First-principles data

formula & space group & functional & net moment [μB/atom] \\
\hline
AgInZrTe4 & Pm & r²SCAN+rVV10 & 0.0 \\
FeTa$_{2}$F$_{12}$ & P$\bar{1}$, No. 2 & r²SCAN+U+rVV10 & 0.3 \\
Ti$_{4}$CuGa & Cmmm, No. 65 & r2SCAN meta-GGA & 0.0 \\
TcSi & P$\bar{6}$m2, No. 187 & r2SCAN meta-GGA & 0.0 \\
Na$_{2}$AuAs & Cmcm, No. 63 & rev-vdW-DF2 & 0.0 \\
Ba$_{8}$In$_{8}$O$_{19}$ & Cm, No. 8 & r²SCAN+rVV10 & 0.0 \\
ScHf$_{4}$NbTc$_{2}$O & P4/mmm, No. 123 & r2SCAN meta-GGA & 0.0 \\
Fr$_{3}$ZnF$_{6}$ & Fm$\bar{3}$m, No. 225 & r2SCAN meta-GGA & 0.1 \\